Crystal	Space group	Method	Result
SbNbS4	I-4	GGA-PBEsol	unit cell volume 332.5 Å³; number of atoms in the cell 12
Nb3Ru5B2	P4/mbm	r2SCAN meta-GGA	unit cell volume (20 atoms) 265.4 Å³
InCuGa2O4	P-6m2	GGA-PBEsol	unit cell volume 94.60 Å³; number of formula units Z 1
HoFe2B2	I4/mmm	r2SCAN meta-GGA	unit cell volume 115.6 Å³; number of atoms in the cell 10